{"formula": "DyBi2O4Br", "sg": "P4/mmm", "xc": "r2SCAN+rVV10", "unit-cell volume [Å³]": 136.9, "number of formula units Z": 1}